compound	space group	functional	result
monoclinic Si2N2IBr	Pc, No. 7	r2SCAN+rVV10	total spin moment 0.00 μB/formula unit
TcIrSi3	Pna21	DFT (r2SCAN)	net moment per formula unit 0.00 μB